DFT results

Formula; Space group; Case; Theory; Lattice thermal conductivity along c at 300 K by the Boltzmann equation in r2SCAN+U [W/(m K)]
RhCuO₂; P6₃/mmc, no. 194; temperature: 300; r2SCAN+U; 78.65